Computed values

* rhombohedral GaY<sub>2</sub>Se (R-3m): r2SCAN states at the Fermi level per eV per atom of its element (Y 4d) 0.48, states at the Fermi level per eV per atom of its element (Ga 4s) 0.005, states at the Fermi level per eV per atom of its element (Ga 4p) 0.36, states at the Fermi level per eV per atom of its element (Se 4p) 0.029
* tetragonal Ag<sub>2</sub>BaO<sub>2</sub> (I4<sub>1</sub>/amd), Cl<sub>O</sub> center, host decomposition products as atomic reservoirs: r²SCAN with HSE06 band edges (remark: further charges may be stable) formation energy with Fermi level at valence band top (charge -1) 5.61 eV
* orthorhombic Pt<sub>7</sub>Ni<sub>5</sub> (Pmm2): r2SCAN mean Bader charge (Ni) 0.39 e, mean Bader charge (Pt) -0.28 e
* cristobalite-type GeO<sub>2</sub> (P4<sub>1</sub>2<sub>1</sub>2), +2.25% uniaxial deformation along [100], cell otherwise fixed: r2SCAN static dielectric constant 5.3; vs observed: unstrained GeO2 (phase not stated): static permittivity = 7.44 (in the basal plane, 298 K, infrared)
* monoclinic MoCa<sub>2</sub>O<sub>5</sub> (C2): PBEsol volume 14.8 Å³/atom
* orthorhombic LiZn(CO<sub>3</sub>)(OH) (Pmn2<sub>1</sub>), (010) facet, outermost layer O, subsurface Zn, from the bulk band edges: r2SCAN surface ionization energy 7.14 eV
* ZnBe3Te4 (Pmn21): HSE06+D3 calculated band gap 2.47 eV
* orthorhombic Al<sub>2</sub>SeO<sub>6</sub> (Pnnm): r2SCAN rms displacement at 298 K (O, a) 0.065 Å, rms displacement at 298 K (O, b) 0.059 Å, rms displacement at 298 K (O, c) 0.062 Å